Calculated properties

With a learned potential, we obtain for Si–Mg–La–O glass (24.1 at.% Si, 6.6 at.% Mg, 5.8 at.% La and 63.5 at.% O) a mass per unit volume of 3.096 g cm⁻³, an atomic density of 70.010 atoms/nm³ and a mean cationic coordination number of 4.585. With r²SCAN+rVV10, we obtain for Sn–Al–In–O glass (19.2 at.% Sn, 14.5 at.% Al, 2.5 at.% In and 63.8 at.% O) (remark: a learned potential made the glass) a density (d) of 5.575 g cm⁻³, a Young's modulus of 142.973 GPa, a mean cationic coordination number ⟨CN⟩ of 5.394, a mean bond distance of 1.986 Å and an energy of formation from the elements of -2.278 eV per atom. Calculations on AlAgTi [P2/m, #10] with r2SCAN yield a theoretical density of 6.12 g cm⁻³, an E_compound − E_competing phases of 54 meV per atom, a cohesive energy of 3.96 eV per atom and a D(EF) of 0.50 per eV per atom. With r²SCAN+rVV10, we obtain for Zr–Al–La–Ti–O glass (13.1 at.% Zr, 9.5 at.% Al, 9.5 at.% La, 4.4 at.% Ti and 63.5 at.% O) (remark: a learned potential made the glass) a mass per unit volume of 5.04 g cm⁻³. With r2SCAN, we obtain for WTa3Se2 [P4mm, #99] a theoretical density of 12.75 g cm⁻³, an E_compound − E_competing phases of 97 meV per atom, a cohesive energy of 6.59 eV per atom and a D(EF) of 0.90 per eV per atom. With r2SCAN, we obtain for Hf6Ta [I4/mmm, #139] a theoretical density of 13.61 g cm⁻³, a ⟨dNN⟩ of 3.103 Å, a length of lattice vector a of 3.152 Å, a unit-cell edge length c of 30.74 Å and a mean bond length between the Hf site and its 8 nearest neighbours of 3.138 Å. With r²SCAN+U, we obtain for ordered CuGe0.5Si0.5O3 [Pmmn, #59] a theoretical density of 4.53 g cm⁻³ and an E_compound − E_competing phases of 30 meV per atom. With r²SCAN+rVV10, we obtain for Hf–Si–Zr–Mg–O glass (16.2 at.% Hf, 10.7 at.% Si, 4.5 at.% Zr, 3.1 at.% Mg and 65.6 at.% O) (remark: a learned potential made the glass) a mass per unit volume of 6.33 g cm⁻³. With r²SCAN+rVV10, we obtain for Zn–Ga–O glass (37.5 at.% Zn, 10 at.% Ga and 52.5 at.% O) (remark: a learned potential made the glass) a density (d) of 5.327 g cm⁻³, a Young's modulus of 83.906 GPa, a mean cationic coordination number ⟨CN⟩ of 4.126, a mean bond distance of 1.957 Å and an energy of formation from the elements of -1.643 eV per atom. Calculations on ordered Cd0.2Hg0.4Zn0.4Te [I-4m2, #119] with HSE06 yield a theoretical density of 6.511 g cm⁻³, a ⟨dNN⟩ of 2.756 Å, a length of lattice vector a of 4.512 Å, a unit-cell edge length c of 32.13 Å and a mean bond length between the Te site and its 4 nearest neighbours of 2.771 Å. Calculations on NiMoN glass (atomic ratio Ni:Mo:N = 76:14:10) with r2SCAN (remark: a learned potential made the glass; some cells are partly ordered) yield a mass per unit volume of 8.92 g cm⁻³. Calculations on Ag2Mg9Ac [I41/amd, #141] with r2SCAN yield a theoretical density of 3.95 g cm⁻³, an E_compound − E_competing phases of -11 meV per atom, a cohesive energy of 2.21 eV per atom and a D(EF) of 0.39 per eV per atom.